Calculated properties

Q: What does r²SCAN with HSE06 band edges give for interstitial Sr in SrAl2S4 (Fddd) (in the growth that favours it most) (remark: further charges may be stable)?
A: The E_form at the VBM (q = +2) is -3.40 eV and the E_form at the VBM (q = +1) is 0.18 eV.

Q: What does r²SCAN with HSE06 band edges give for a substitutional Sb impurity at the Ta site in orthorhombic Ta₃N₅ (site 8f at 0 0.13 0.56, in equilibrium with the phases into which the crystal would decompose)?
A: The E_form at the VBM (q = +2) is 4.12 eV, the E_form at the VBM (q = 0) is 3.56 eV, the E_form at the VBM (q = -1) is 6.12 eV and the E_form at the VBM (q = -2) is 8.22 eV.

Task: estimate the r²SCAN with HSE06 band edges result for a substitutional C impurity at the P site in 2-MnP₄ (No. 2) (site 2i at 0.4 0.3 0.96, in the growth that favours it most).
Answer: E_form at the VBM (q = 0) 2.69 eV and E_form at the VBM (q = -1) 2.73 eV

Task: estimate the r²SCAN with HSE06 band edges result for a substitutional Y impurity at the Ca site in fluorite CaF₂ (in the growth that favours it most) (remark: further charges may be stable).
Answer: E_form at the VBM (q = +1) -7.38 eV and E_form at the VBM (q = -1) 10.62 eV

Q: What does r²SCAN+rVV10 with HSE06 band edges give for a substitutional Zr impurity at the Sc site in ScVTe₂O₈ (No. 14) (in the growth that favours it most) (remark: further charges may be stable)?
A: The E_form at the VBM (q = +1) is -2.17 eV and the E_form at the VBM (q = 0) is 1.02 eV.

Q: What does r²SCAN+rVV10 with HSE06 band edges give for the Sc vacancy in ScAsS₃ (No. 62) (in the growth that favours it most) (remark: further charges may be stable)?
A: The E_form at the VBM (q = +1) is 0.56 eV, the E_form at the VBM (q = -1) is 2.28 eV and the E_form at the VBM (q = -3) is 4.68 eV.

Task: estimate the r²SCAN with HSE06 band edges result for a substitutional Tm impurity at the Bi site in SrBiO₂Br (No. 63) (in the growth that favours it most).
Answer: E_form at the VBM (q = +2) 1.04 eV, E_form at the VBM (q = +1) 0.46 eV and E_form at the VBM (q = 0) 0.94 eV

Task: estimate the r²SCAN with HSE06 band edges result for a substitutional Li impurity at the Sr site in SrTiO₃ (No. 167) (in the growth that favours it most) (remark: By its imaginary polar vibration the perfect crystal would distort at 0 K, and these numbers are for the undistorted form).
Answer: E_form at the VBM (q = +1) 1.73 eV and E_form at the VBM (q = -1) 2.80 eV

Task: estimate the r²SCAN with HSE06 band edges result for interstitial F in SbO2F (Cc) (in equilibrium with the phases into which the crystal would decompose) (remark: further charges may be stable).
Answer: E_form at the VBM (q = 0) 3.05 eV and E_form at the VBM (q = -1) 4.82 eV

Task: estimate the r²SCAN with HSE06 band edges result for the La vacancy in La₂Cu₂O₂TeS (No. 99) (site 1a at 0 0 0, in the growth that favours it most) (remark: further charges may be stable).
Answer: E_form at the VBM (q = -3) 3.64 eV

Task: estimate the r²SCAN with HSE06 band edges result for a substitutional Si impurity at the Ga site in corundum-type Ga₂O₃ (in the growth that favours it most) (remark: further charges may be stable).
Answer: E_form at the VBM (q = +1) -2.62 eV and E_form at the VBM (q = 0) 1.98 eV

Task: estimate the r²SCAN with HSE06 band edges result for H at an interstitial site in Bi₄V₂O₁₁ (No. 2) (in the growth that favours it most).
Answer: E_form at the VBM (q = +1) -1.60 eV, E_form at the VBM (q = 0) 0.57 eV and E_form at the VBM (q = -1) 4.49 eV

Q: What does r²SCAN+rVV10 with HSE06 band edges give for K on Ba's site in Ba2InSbSe5 (Cmc21) (site 4a at 0 0.13 0.38, in the growth that favours it most) (remark: By its imaginary polar vibration the perfect crystal would distort at 0 K, and these numbers are for the undistorted form)?
A: The E_form at the VBM (q = +1) is 1.18 eV, the E_form at the VBM (q = 0) is 0.59 eV and the E_form at the VBM (q = -1) is 0.59 eV.

Task: estimate the r²SCAN+rVV10 with HSE06 band edges result for the O vacancy in C₂₂H₂₄N₄O₄Zn (No. 2) (site 2i at 0.12 0.82 0.14, in equilibrium with the phases into which the crystal would decompose) (remark: further charges may be stable).
Answer: E_form at the VBM (q = +2) 0.24 eV, E_form at the VBM (q = +1) 0.92 eV and E_form at the VBM (q = 0) 1.44 eV

Q: What does r²SCAN+rVV10 with HSE06 band edges give for the As self-interstitial in Ba(AsF₆)₂ (No. 1) (in the growth that favours it most) (remark: further charges may be stable)?
A: The E_form at the VBM (q = +3) is -7.53 eV, the E_form at the VBM (q = +2) is -4.11 eV and the E_form at the VBM (q = +1) is -2.50 eV.

Task: estimate the r²SCAN+rVV10 with HSE06 band edges result for the Te vacancy in ordered MgTe₀.₇₅S₀.₂₅ (No. 31) (site 2a at 0 0.16 0.61, in the growth that favours it most) (remark: further charges may be stable).
Answer: E_form at the VBM (q = +2) -1.80 eV, E_form at the VBM (q = +1) 0.16 eV, E_form at the VBM (q = 0) 1.95 eV, E_form at the VBM (q = -1) 4.90 eV and E_form at the VBM (q = -2) 8.43 eV